monoclinic ZnGaInO4 in P2/m, v_O-Ga_Zn associate, ordered alloy phase
functional: hybrid DFT (HSE06)
E_bind (p-type limit, EF = Ev, energy cost of separating the pair): -0.92 eV
E_bind (EF = Ev + Eg/2, energy cost of separating the pair): -0.92 eV
E_bind (n-type limit, EF = Ec, energy cost of separating the pair): -0.24 eV
E_bind (neutral pair from neutral constituents, energy cost of separating the pair): -0.24 eV

zinc-blende GaAs in F-43m, Be on Ga's site next to In on Ga's site
functional: hybrid DFT (HSE06)
E_bind (p-type limit, EF = Ev, energy cost of separating the pair): 0.03 eV
E_bind (EF = Ev + Eg/2, energy cost of separating the pair): 0.03 eV
E_bind (n-type limit, EF = Ec, energy cost of separating the pair): 0.03 eV
E_bind (neutral pair from neutral constituents, energy cost of separating the pair): 0.03 eV

HfO2 in Pca21, Al on Hf's site next to Si on Hf's site
functional: PBE0
remark: the host may rearrange around Al_Hf–Si_Hf(+1)
E_bind (Al_Hf^{×} + Si_Hf^{•} -> (Al_Hf–Si_Hf)^{•}, energy cost of separating the pair): 0.57 eV

bixbyite In2O3 in Ia-3, H_i-Sn_In associate
functional: hybrid DFT (HSE06)
E_bind (Fermi level at the host's own trapped hole's level, energy cost of separating the pair): -0.31 eV
E_bind (EF = Ev + Eg/2, energy cost of separating the pair): -0.31 eV
E_bind (n-type limit, EF = Ec, energy cost of separating the pair): -0.31 eV
E_bind (neutral pair from neutral constituents, energy cost of separating the pair): -0.31 eV

wurtzite GaN in P63mc, C on Ga's site next to P on N's site
functional: hybrid DFT (HSE06)
remark: C_Ga–P_N(+1) can rearrange into a lower defect; C_Ga–P_N can rearrange into a lower defect
E_bind (EF = Ev + Eg/2, energy cost of separating the pair): 1.63 eV
E_bind (n-type limit, EF = Ec, energy cost of separating the pair): 1.63 eV
E_bind (neutral pair from neutral constituents, energy cost of separating the pair): 1.63 eV

alpha-Al2O3 in R-3c, Ge_Al-C_Al associate
functional: PBE0
remark: C_Al–Ge_Al(-3) has rearranged away from the named sites; the host may rearrange around C_Al–Ge_Al(-3); the host may rearrange around C_Al(-2)
E_bind (C_Al′′ + Ge_Al′ -> (C_Al–Ge_Al)′′′, energy cost of separating the pair): 1.86 eV

zircon-type HfSiO4, Y_Hf-Si_Hf associate
functional: PBE0
E_bind (Si_Hf^{•} + Y_Hf′ -> (Si_Hf–Y_Hf)^{×}, energy cost of separating the pair): 0.64 eV
E_bind (Si_Hf^{×} + Y_Hf′ -> (Si_Hf–Y_Hf)′, energy cost of separating the pair): 0.11 eV
E_bind (Si_Hf′ + Y_Hf′ -> (Si_Hf–Y_Hf)′′, energy cost of separating the pair): 0.07 eV
E_bind (Si_Hf′′ + Y_Hf′ -> (Si_Hf–Y_Hf)′′′, energy cost of separating the pair): -0.39 eV

zircon-type ZrSiO4, P_Si-P_Si associate
functional: hybrid DFT (HSE06)
remark: some electrons of P_Si–P_Si(-4) may be the host's own; P_Si–P_Si(-4) may not be converged; some electrons of P_Si(-3) may be the host's own
E_bind (P_Si′′′ + P_Si′ -> (P_Si–P_Si)′′′′, energy cost of separating the pair): -0.03 eV

GaSb, H_i-v_Sb associate
functional: hybrid DFT (HSE06)
remark: v_Sb–H_i can rearrange into a lower defect; v_Sb can rearrange into a lower defect
E_bind (v_Sb^{•} + H_i^{•} -> (v_Sb–H_i)^{••}, energy cost of separating the pair): 1.46 eV

low quartz (SiO2), v_Si-v_O associate
functional: hybrid DFT (HSE06)
remark: v_O–v_Si(-2) may not be converged; the host may rearrange around v_Si(-2)
E_bind (v_O^{×} + v_Si′′ -> (v_O–v_Si)′′, energy cost of separating the pair): 5.70 eV

rutile TiO2 in P42/mnm, Mg_Ti-Mg_Ti associate
functional: hybrid DFT (HSE06)
remark: sensitive to the host's soft mode; the host may rearrange around Mg_Ti–Mg_Ti(0)
E_bind (Mg_Ti^{×} + Mg_Ti^{×} -> (Mg_Ti–Mg_Ti)^{×}, energy cost of separating the pair): 0.93 eV

AlAs, Te_As-C_As associate
functional: hybrid DFT (HSE06)
E_bind (p-type limit, EF = Ev, energy cost of separating the pair): 0.42 eV
E_bind (EF = Ev + Eg/2, energy cost of separating the pair): 0.42 eV
E_bind (n-type limit, EF = Ec, energy cost of separating the pair): 0.42 eV
E_bind (neutral pair from neutral constituents, energy cost of separating the pair): 2.52 eV

ZrHfO4 in Pc, v_O-Ta_Hf associate, ordered alloy phase
functional: hybrid DFT (HSE06)
remark: some electrons of Ta_Hf–v_O(-5) may be the host's own; Ta_Hf–v_O(-5) may not be converged; some electrons of Ta_Hf(-3) may be the host's own
E_bind (Ta_Hf′′′ + v_O′′ -> (Ta_Hf–v_O)′′′′′, energy cost of separating the pair): 0.59 eV

CdTe, P_Te-P_Te associate
functional: hybrid DFT (HSE06)
E_bind (P_Te′ + P_Te′ -> (P_Te–P_Te)′′, energy cost of separating the pair): -0.32 eV

monoclinic ZrO2 in P21/c, v_O-Y_Zr associate
functional: hybrid DFT (HSE06)
remark: the host may rearrange around Y_Zr(+1)
E_bind (Fermi level at the host's own trapped hole's level, energy cost of separating the pair): 0.19 eV

beta-Si3N4 in P63/m, Al on Si's site next to Si on N's site
functional: DFT (r2SCAN)
E_bind (Al_Si^{×} + Si_N^{••} -> (Al_Si–Si_N)^{••}, energy cost of separating the pair): 2.38 eV
E_bind (Al_Si′ + Si_N^{•} -> (Al_Si–Si_N)^{×}, energy cost of separating the pair): -0.09 eV
E_bind (Al_Si′ + Si_N′ -> (Al_Si–Si_N)′′, energy cost of separating the pair): -1.03 eV

Ge, v_Ge-C_Ge associate
functional: hybrid DFT (HSE06)
E_bind (p-type limit, EF = Ev, energy cost of separating the pair): 0.16 eV
E_bind (EF = Ev + Eg/2, energy cost of separating the pair): 0.10 eV
E_bind (n-type limit, EF = Ec, energy cost of separating the pair): 0.00 eV
E_bind (neutral pair from neutral constituents, energy cost of separating the pair): 0.16 eV

AlN, H_i-B_Al associate
functional: hybrid DFT (HSE06)
E_bind (B_Al^{×} + H_i^{•} -> (B_Al–H_i)^{•}, energy cost of separating the pair): 1.52 eV
E_bind (B_Al^{×} + H_i′ -> (B_Al–H_i)′, energy cost of separating the pair): 0.12 eV

β-Ga2O3 in C2/m, Mg_Ga-Be_Ga associate
functional: DFT (r2SCAN)
remark: the host may rearrange around Be_Ga–Mg_Ga(+1)
E_bind (Be_Ga^{•} + Mg_Ga^{×} -> (Be_Ga–Mg_Ga)^{•}, energy cost of separating the pair): 0.19 eV

diamond cubic Si in Fd-3m, Al on Si's site next to C on Si's site
functional: hybrid DFT (HSE06)
E_bind (p-type limit, EF = Ev, energy cost of separating the pair): 0.71 eV
E_bind (EF = Ev + Eg/2, energy cost of separating the pair): 0.71 eV
E_bind (n-type limit, EF = Ec, energy cost of separating the pair): 0.71 eV
E_bind (neutral pair from neutral constituents, energy cost of separating the pair): 0.71 eV

CuAu-type GaInAs2, H_i-Te_As associate, ordered alloy phase
functional: hybrid DFT (HSE06)
remark: the host may rearrange around Te_As–H_i(0)
E_bind (EF = Ev + Eg/2, energy cost of separating the pair): -0.34 eV
E_bind (n-type limit, EF = Ec, energy cost of separating the pair): 0.29 eV
E_bind (neutral pair from neutral constituents, energy cost of separating the pair): 0.29 eV

4H-SiC, complex formed by a vanadium-on-silicon substitution and a scandium-on-silicon substitution
functional: DFT (r2SCAN)
E_bind (Sc_Si^{×} + V_Si^{•} -> (Sc_Si–V_Si)^{•}, energy cost of separating the pair): 0.39 eV
E_bind (Sc_Si′ + V_Si^{•} -> (Sc_Si–V_Si)^{×}, energy cost of separating the pair): 0.80 eV
E_bind (Sc_Si′ + V_Si^{×} -> (Sc_Si–V_Si)′, energy cost of separating the pair): 0.29 eV
E_bind (Sc_Si′ + V_Si′ -> (Sc_Si–V_Si)′′, energy cost of separating the pair): -0.42 eV

InP, O_P-O_P associate
functional: DFT (r2SCAN)
E_bind (O_P^{•} + O_P^{•} -> (O_P–O_P)^{••}, energy cost of separating the pair): -0.20 eV
E_bind (O_P^{×} + O_P^{×} -> (O_P–O_P)^{×}, energy cost of separating the pair): 0.77 eV

α-SnO, v_Sn-v_O associate
functional: DFT (r2SCAN)
E_bind (v_O^{••} + v_Sn′′ -> (v_O–v_Sn)^{×}, energy cost of separating the pair): 1.43 eV